Simulation summary

MS0 gives La2GeTiO6 (R-3) a volume of the unit cell (hexagonal axes, 30 atoms) of 404.7 Å³. r²SCAN predicts that Mg2CdSe2Te (Cmc21) has a volume of the unit cell of 700.0 Å³, a number of atoms in the cell of 24 and a volume per atom of 29.17 Å³. PBEsol predicts that LiMoS2 (R-3m) has a volume of the unit cell (hexagonal axes) of 178.5 Å³ and a number of formula units Z of 3. r²SCAN gives SrTi4O9 (Pmmn) a volume of the unit cell of 346.6 Å³ and a number of atoms in the cell of 28.